Simulation summary

formula  symmetry  functional  result
PdAg2Sn4  R-3m  r2SCAN+rVV10  conventional cell volume (hexagonal axes) 479.2 Å³; number of atoms in the cell 21
Pb2SbI  R-3m  r2SCAN+rVV10  cell volume (hexagonal axes) 427.0 Å³; number of formula units Z 3
NbReS3Se  P3m1  PBE+D3(BJ)  volume of the conventional unit cell 110.9 Å³; number of formula units Z 1
In2B3N5  Imm2  r²SCAN  unit cell volume (20 atoms) 180.0 Å³